Computed values

CrWO₄ in P-42₁m, no. 113
functional: r2SCAN+U
formation energy from the elements: -2.3 eV atom⁻¹

Mg₂HfPd₈ in C2/m, no. 12
functional: r2SCAN meta-GGA
formation energy from the elements: -0.6 eV atom⁻¹